{"compound": "a-Ta0.56Ga0.3Hf0.14O2.13", "method": "r²SCAN+rVV10", "remark": "a learned potential made the glass", "minimum thermal conductivity κ_min at 300 K from the Cahill model [W m-1 K-1]": 0.79, "high-temperature k_min from the Cahill model [W m-1 K-1]": 0.85, "longitudinal wave velocity [km s⁻¹]": 4.11, "S-wave velocity [km s⁻¹]": 2.30}
{"compound": "Pmmn Cu3Sn (100)/Pnma SrCaGe (001) stack", "method": "r²SCAN+rVV10", "remark": "this method failed a lab check: work of separation", "work of separation [J/m²]": 1.40}
{"compound": "orthorhombic CuHfIr", "space_group": "Cmcm, No. 63", "system": "+1.6% biaxial strain in (010), no Poisson relaxation", "method": "HSE12+SOC", "calculated bandgap [eV]": 0.00}
{"compound": "rhombohedral Ba3NaO6Ta", "space_group": "R-3c, No. 167", "system": "tantalum vacancy (VTa)", "method": "DD-RSH-CAM", "remark": "further charges may be stable", "(-/3-) charge transition level above the VBM [eV]": 2.96, "(-/3-) charge transition level below the CBM [eV]": 3.38, "(3-/4-) charge transition level above the VBM [eV]": 3.49, "(3-/4-) charge transition level below the CBM [eV]": 2.85, "(4-/5-) charge transition level above the VBM [eV]": 3.50, "(4-/5-) charge transition level below the CBM [eV]": 2.84}
{"compound": "orthorhombic C2Cr3", "measured": "band gap 0 eV (metallic, no gap)", "method": "r2SCAN", "calculated bandgap [eV]": 0.00}
{"compound": "monoclinic Ba2Ir3O12Sr", "space_group": "Cm, No. 8", "method": "r2SCAN", "magnetization M [μB per atom]": 0.00}
{"compound": "cubic As4Pt3Zr3", "space_group": "I-43d, No. 220", "method": "HSE06", "calculated lowest direct bandgap [eV]": 1.73, "calculated energy gap including spin-orbit interaction [eV]": 1.53, "calculated direct gap Eg,dir with spin-orbit coupling included [eV]": 1.64}
{"compound": "Sr4PdCu3", "space_group": "Pmm2", "method": "r2SCAN", "shortest Cu–Cu bond length [angstrom]": 2.49, "nearest-neighbour Pd–Cu distance [angstrom]": 2.61, "nearest-neighbour Sr–Cu distance [angstrom]": 3.12, "nearest-neighbour Sr–Pd distance [angstrom]": 3.16}
{"compound": "orthorhombic PbS3V", "space_group": "Cmc2_1, No. 36", "system": "spin-polarized, FM", "method": "HSE06", "magnetization M [μB per atom]": 0.20}
{"compound": "monoclinic TaZr2", "space_group": "C2/m, No. 12", "method": "r2SCAN", "absorption cross section per unit volume of a small sphere in water from 400 to 700 nm [μm²/μm³]": 15, "absorption cross section per unit volume of a small sphere in water from 700 to 1350 nm [μm²/μm³]": 4.0}
{"compound": "trigonal ILi", "space_group": "P-3m1, No. 164", "method": "PET-OMat-S+D3(BJ) (machine-learned potential)", "frequency of the lowest Γ-point optical mode (negative values denote imaginary frequencies) [cm-1]": 47.11}
{"compound": "amorphous Hf46Al26La15Zr13 oxynitride with 34% N", "method": "r²SCAN+rVV10", "remark": "a learned potential made the glass; this method failed its lab check; its conductivities tend to be low", "kAF (T = 100 K) [W m-1 K-1]": 0.360, "kAF (T = 150 K) [W m-1 K-1]": 0.499, "kAF (T = 200 K) [W m-1 K-1]": 0.608, "kAF (T = 250 K) [W m-1 K-1]": 0.688, "kAF (T = 400 K) [W m-1 K-1]": 0.823, "kAF (T = 500 K) [W m-1 K-1]": 0.865}
{"compound": "orthorhombic CoNi8", "space_group": "Cmcm, No. 63", "system": "double counting: fixed, bands: r2scan, kelvin: 600", "method": "r²SCAN+DMFT at 600 K with a fixed double counting", "magnetic-ion contribution to the states at the poorer edge of the DMFT gap (0 if there is no gap or a wide band sets it) [%]": 0.00, "mean persistent Co moment (DMFT) [Bohr magnetons]": 1.03}
{"compound": "Tl3AgPu2Se6", "space_group": "C2/m", "method": "r²SCAN+rVV10", "hole mass mh at 2 degrees from [10−1] [m_0]": 1.4, "b-axis hole mass mh,b [m_0]": 3.0, "hole mass mh at 3 degrees from [101] [m_0]": 6.0}
{"compound": "P6_3/mmc Sm (0001)/Immm RbO (011) stack", "method": "r²SCAN+rVV10", "remark": "this method failed a lab check: work of separation", "work of separation [J/m²]": 0.27}
{"compound": "orthorhombic ordered Mg0.25Zn0.75Se0.5Te0.5", "space_group": "Cmm2, No. 35", "method": "PBEsol", "atomic volume [A^3/atom]": 26.2}
{"compound": "tetragonal Mo3Ta2Ti", "space_group": "P4/mmm, No. 123", "method": "r2SCAN", "DOS within ~0.2 eV of EF [states/eV per atom]": 1.104}
{"compound": "tetragonal Co2MgSi", "space_group": "P4/mmm, No. 123", "method": "r2SCAN", "largest atomic magnetic moment [Bohr magnetons]": 0.65, "magnetisation μ0M [T]": 0.00, "unsigned degree of spin polarisation at EF [%]": 0.00, "energy gain of the FM state over the most stable alternative spin configuration [meV per magnetic atom]": -19}
{"compound": "hexagonal AuCe2Si3", "space_group": "P-6m2, No. 187", "method": "r2SCAN", "average Bader volume of Ce [Å^3]": 20.9, "average Bader volume of Au [Å^3]": 26.1, "average Bader volume of Si [Å^3]": 20.1}
{"compound": "monoclinic CdPSb", "space_group": "C2, No. 5", "system": "phosphorus vacancy (VP)", "method": "HSE06", "(+/0) charge transition level above the VBM [eV]": 0.71, "(+/0) charge transition level below the CBM [eV]": 0.00}
{"compound": "leiteite As2O4Zn", "system": "aluminum on the zinc site (AlZn), under the most favorable growth conditions for the defect", "method": "r²SCAN+rVV10 with HSE06 band edges", "energy of formation for net charge +1 with the electron chemical potential at the VBM [eV]": -1.53, "energy of formation for net charge 0 with the electron chemical potential at the VBM [eV]": 2.01, "energy of formation for net charge -1 with the electron chemical potential at the VBM [eV]": 6.16}
{"compound": "P6_3/mmc Dy (10-10) on a F-43m ZnSe (100) substrate", "method": "r²SCAN+rVV10 with HSE06 band edges", "remark": "this method failed a lab check: a barrier's change between two metals on one substrate; 4f levels left out", "n-type barrier height [eV]": 0.918, "p-type barrier height [eV]": 1.42}
{"compound": "CoIn2NpO8", "space_group": "C2/m", "method": "r²SCAN+U", "average Bader charge of Co [e]": 1.59, "average Bader charge of In [e]": 2.02, "average Bader charge of Np [e]": 2.99, "average Bader charge of O [e]": -1.08}
{"compound": "NASICON-type O24P6SrZr4", "system": "nitrogen on the oxygen site (NO), 18f lattice site located at 0.0, 0.18, 0.09", "method": "HSE06", "(+/0) charge transition level above the VBM [eV]": 1.44, "(+/0) charge transition level below the CBM [eV]": 4.97, "(0/-) charge transition level above the VBM [eV]": 2.67, "(0/-) charge transition level below the CBM [eV]": 3.74}
{"compound": "tetragonal AlGa10Hf4Zn", "space_group": "P4mm, No. 99", "method": "r2SCAN", "absorption cross section per unit volume of a small sphere in water from 400 to 700 nm [μm²/μm³]": 8.4, "absorption cross section per unit volume of a small sphere in water from 700 to 1350 nm [μm²/μm³]": 3.8}
{"compound": "tetragonal NbO10VW2", "space_group": "P4mm, No. 99", "method": "optPBE-vdW", "remark": "doubtful", "maximum local spin moment [Bohr magnetons]": 0.710}
{"compound": "orthorhombic AgF7Ir", "space_group": "Pnma, No. 62", "method": "PBEsol+U", "static εr": 10.4}
{"compound": "triclinic AgF6Ti", "space_group": "P-1, No. 2", "method": "r2SCAN", "electron density-of-states effective mass [m_0]": 17, "effective conduction band density of states (300 K) [per cm³]": 1.8e+21, "energy separation to the next conduction band of the same spin [eV]": 2.64, "mh* [m_0]": 9.2, "effective hole mass for density of states calculations [m_0]": 10, "effective DOS Nv (T = 300 K) [per cm³]": 7.9e+20}
{"compound": "orthorhombic I4K2Pb", "space_group": "Cmmm, No. 65", "method": "r²SCAN+rVV10", "I 5p-band center vs. VBM (occupied states) [eV]": -1.04}
{"compound": "tetragonal AsInMn", "space_group": "P4/nmm, No. 129", "method": "r2SCAN", "E_f [eV/atom]": -0.22}
{"compound": "trigonal GeSi2", "space_group": "P3m1, No. 156", "method": "r2SCAN", "frequency of the lowest Γ-point optical mode (negative values denote imaginary frequencies) [cm-1]": 54.94}
{"compound": "MgIrO4", "space_group": "P21/c", "method": "HSE06", "electron effective mass [m_0]": 0.88}